{"compound": "BaPd4B", "space_group": "Pnma, orthorhombic", "method": "r2SCAN meta-GGA", "minimum Pd–B interatomic distance [Å]": 2.09, "minimum Ba–Pd interatomic distance [Å]": 3.11}
{"compound": "MnThSe3", "space_group": "Cmcm, orthorhombic", "method": "r2SCAN meta-GGA", "minimum Mn–Se interatomic distance [Å]": 2.56, "minimum Th–Se interatomic distance [Å]": 2.94}
{"compound": "TaCrMnGa", "space_group": "F-43m, cubic", "method": "r2SCAN meta-GGA", "minimum Cr–Ga interatomic distance [Å]": 2.61, "minimum Ta–Mn interatomic distance [Å]": 2.61}
{"compound": "Zr2MnZn", "space_group": "P4/mmm, tetragonal", "method": "r2SCAN meta-GGA", "minimum Zr–Mn interatomic distance [Å]": 2.90, "minimum Zr–Zn interatomic distance [Å]": 2.90}
{"compound": "RbCeSeS", "space_group": "R3m", "method": "r²SCAN+rVV10", "minimum Ce–S interatomic distance [Å]": 2.89, "minimum Ce–Se interatomic distance [Å]": 2.99, "minimum Rb–S interatomic distance [Å]": 3.38}
{"compound": "Ca2RhPd", "space_group": "P4/mmm, tetragonal", "method": "r2SCAN meta-GGA", "minimum Ca–Pd interatomic distance [Å]": 2.98, "minimum Ca–Rh interatomic distance [Å]": 2.98}
{"compound": "Dy2(CO3)3", "space_group": "I2_13, cubic", "method": "r2SCAN meta-GGA", "minimum C–O interatomic distance [Å]": 1.27, "minimum Dy–O interatomic distance [Å]": 2.34}
{"compound": "C24H32N2O4", "space_group": "P-1", "method": "r²SCAN+rVV10", "minimum H–O interatomic distance [Å]": 1.03, "minimum C–H interatomic distance [Å]": 1.08, "minimum C–N interatomic distance [Å]": 1.28, "minimum C–O interatomic distance [Å]": 1.33, "minimum C–C interatomic distance [Å]": 1.38}
{"compound": "Pd2CuZn3Ga3", "space_group": "P-62m, hexagonal", "method": "r2SCAN meta-GGA", "minimum Cu–Zn interatomic distance [Å]": 2.49, "minimum Pd–Zn interatomic distance [Å]": 2.60, "minimum Cu–Ga interatomic distance [Å]": 2.64}
{"compound": "Co2Rh2Pt", "space_group": "C2/m, monoclinic", "method": "r2SCAN meta-GGA", "minimum Co–Co interatomic distance [Å]": 2.54, "minimum Co–Rh interatomic distance [Å]": 2.58, "minimum Co–Pt interatomic distance [Å]": 2.65}
{"compound": "AcCl3", "space_group": "P63/m", "method": "r²SCAN+rVV10", "minimum Ac–Cl interatomic distance [Å]": 3.02}
{"compound": "Ni5PtSe8", "space_group": "F-43m, cubic", "method": "r2SCAN meta-GGA", "minimum Ni–Se interatomic distance [Å]": 2.32, "minimum Pt–Se interatomic distance [Å]": 2.41}
{"compound": "ZnAs2", "space_group": "P4_32_12, tetragonal", "method": "r2SCAN meta-GGA", "minimum As–As interatomic distance [Å]": 2.40, "minimum Zn–As interatomic distance [Å]": 2.45}
{"compound": "CeSeCl", "space_group": "P2_1/c, monoclinic", "method": "r²SCAN+rVV10", "minimum Ce–Cl interatomic distance [Å]": 2.92, "minimum Ce–Se interatomic distance [Å]": 2.93}
{"compound": "ScRuIrAl", "space_group": "F-43m", "method": "r2SCAN meta-GGA", "minimum Ru–Al interatomic distance [Å]": 2.68, "minimum Sc–Ir interatomic distance [Å]": 2.68, "minimum Sc–Ru interatomic distance [Å]": 2.68}
{"compound": "Sr2MnNpS6", "space_group": "P21/c", "method": "r2SCAN meta-GGA", "minimum Mn–S interatomic distance [Å]": 2.45, "minimum Np–S interatomic distance [Å]": 2.56, "minimum Sr–S interatomic distance [Å]": 3.00}